Computed values

tetragonal GaInCdSe₄ [I4̄] by r2SCAN+rVV10 → magnetic moment per formula unit 0.00 μB
orthorhombic V₂TiUO₁₀ [Fddd] by r2SCAN → total magnetic moment 0.00 μB per formula unit
cubic ZnCo₄Ti [F4̄3m] by r2SCAN → magnetic moment 5.53 μB/formula unit
rhombohedral ZrHfNi₂S₆ [R3m] by r2SCAN+rVV10 → magnetic moment per formula unit 0.00 μB
Mg2Mn2S3Se [R-3m] by r2SCAN (remark: not the ground state) → net magnetic moment 10.0 μB per formula unit
Pu2C3-type Ce₂C₃ by r2SCAN → magnetic moment 0.00 μB per formula unit
strontium hexaaluminate (Al₁₂SrO₁₉) by r2SCAN → magnetic moment 0.00 μB/formula unit
monoclinic CuYTe₂ [P2/m] by r2SCAN+rVV10 → net magnetic moment 0.00 μB per formula unit
cubic AlRu₂Ge [Fm3̄m] by r2SCAN → magnetic moment 0.00 μB per formula unit
cubic ScH₃ by PBE → total magnetic moment 0.00 μB per formula unit
orthorhombic Cu₂SiSe₂S [Cmc2₁] by HSE06 → magnetic moment 0.00 μB per formula unit
tetragonal GaCo₄ [I4/m] by r2SCAN → total magnetic moment per formula unit 6.73 μB
MgTeO3 [R-3] by r2SCAN+rVV10 → magnetic moment 0.00 μB per formula unit
orthorhombic Hf₂S₅ [Pmma] by r2SCAN+rVV10 → magnetic moment 0.00 μB per formula unit
trigonal Cr₂V₃Sr₅O₁₅ [P3̄m1] by PBE+U (remark: another spin order may be lower) → net magnetic moment 1.0 μB per formula unit
monoclinic AlCoGdLaO₆ [Pc] by r2SCAN+U → net moment per formula unit 0.00 μB
K2LiOCl [P4/mmm] by r2SCAN+rVV10 → total magnetic moment 0.00 μB per formula unit
orthorhombic AlLi₃P₂ [Cmce] by r2SCAN → net moment 0.00 μB per formula unit
monoclinic PdNa₂As₂ [P2₁/c] by r2SCAN → total spin moment 0.00 μB per formula unit
tetragonal NaRbS [P4/nmm] by PBE → net magnetic moment 0.00 μB per formula unit
trigonal ZnBaO₂ [P3₁21] by r2SCAN+U → net magnetic moment 0.00 μB/formula unit
rhombohedral MnCrCl₆ [R3] by rev-vdW-DF2 (remark: another spin order may be lower) → magnetic moment 1.00 μB per formula unit
orthorhombic NiIrMnMo [Pmmm] by r2SCAN+rVV10 (remark: doubtful; another spin order may be lower) → total spin moment 1.76 μB/formula unit
rhombohedral Ir₃Na₅O₁₂ [R3̄] by r2SCAN → net magnetic moment 2.0 μB/formula unit
Nb3VO8 [P2/m] by PBE (remark: another spin order may be lower) → total spin moment per formula unit 2.78 μB
rhombohedral PtCrK₄F₁₂ [R3̄m] by r2SCAN (remark: another spin order may be lower) → magnetic moment 2.00 μB per formula unit
tetragonal Al₂AgLiSe₄ [I4̄] by r2SCAN → magnetic moment 0.00 μB/formula unit
orthorhombic Pt₃Rb₂S₄ [Fmmm] by r2SCAN → magnetic moment per formula unit 0.00 μB
monoclinic AlMo₂Ge₃ [C2] by r2SCAN (remark: the magnetic order is undecided) → net moment 0.32 μB per formula unit
EuGaAlS4 [Ama2] by r2SCAN (remark: the magnetic order is undecided) → total magnetic moment 7.0 μB/formula unit
tetragonal CaCsAs [P4/nmm] by r2SCAN+rVV10 → total spin moment 0.00 μB/formula unit
olivine-type GaYCaO₄ by r2SCAN → magnetic moment 0.00 μB/formula unit